DFT results

When trigonal CaMg2N2 in P-3m1, trigonal is calculated with PBE, the unit-cell volume is 66.95 Å³, the number of formula units Z is 1 and the volume per atom is 13.39 Å³.

When orthorhombic V6ReMn in Cmmm, orthorhombic is calculated with r2SCAN, the conventional cell volume (Z = 2) is 208.0 Å³.

When SmV4P2 in P42/mnm is calculated with PBE, the unit cell volume (14 atoms) is 214.8 Å³.

When MgZn5Se3Te3 in P3m1 is calculated with PBEsol, the unit cell volume is 309.8 Å³ and the number of formula units Z is 1.

We ran PBEsol on tetragonal Cs4BaSr3Bi4 in I-42m, tetragonal and found that its volume of the conventional unit cell is 1187 Å³, its number of formula units Z is 2 and its volume per atom is 49.47 Å³.

When tetragonal MgCd4Se5 in I-4m2, tetragonal is calculated with optB86b-vdW, the volume of the unit cell (20 atoms) is 569.2 Å³.

When orthorhombic HfRhP in Pnma, orthorhombic is calculated with r2SCAN, the unit cell volume (12 atoms) is 179.3 Å³ and the volume per atom is 14.94 Å³.

When cubic BaTiO3 in Pm-3m is calculated with PBEsol, the conventional cell volume (Z = 1) is 62.56 Å³.

We ran r2SCAN on orthorhombic Hf3FeN in Cmcm, orthorhombic and found that its volume of the conventional unit cell (20 atoms) is 312.0 Å³ and its volume per atom is 15.60 Å³.

We ran HSEsol on orthorhombic Sr2AuSn in Amm2, orthorhombic and found that its cell volume V (8 atoms) is 257.7 Å³ and its volume per atom is 32.21 Å³.

When rhombohedral NiY2GeO6 in R-3, rhombohedral is calculated with PBEsol, the volume of the conventional unit cell (hexagonal axes) is 323.3 Å³ and the number of formula units Z is 3.

We ran PBEsol on CdBeSSe in Pmn21 and found that its volume of the unit cell (8 atoms) is 162.9 Å³.

We ran LDA on anatase-type SnO2 and found that its volume of the unit cell is 159.5 Å³ and its number of formula units Z is 4.

We ran PBE+U on monoclinic CrSeO3F in P21/c, monoclinic and found that its cell volume is 314.6 Å³ and its number of formula units Z is 4.

When Y2Rh2In in Immm is calculated with r2SCAN, the cell volume V is 212.6 Å³, the number of atoms in the cell is 10 and the volume per atom is 21.26 Å³.

When rhombohedral Ge2SSe in R-3m, rhombohedral is calculated with SevenNet-l3i5 (machine-learned potential), the volume of the conventional unit cell (hexagonal axes) is 258.9 Å³ and the number of atoms in the cell is 12.